Calculated properties

Formula, Theory, Shortest distance across [Å], Interface dipole [eV]
"Im-3m W(110) on R-3m B6P(10-11), fit 2", r2SCAN+rVV10, 2.31, -0.518